Computed values

When Cr5CsSe8 (C2/m) is calculated with r²SCAN, the saturation magnetization is 0.56 T.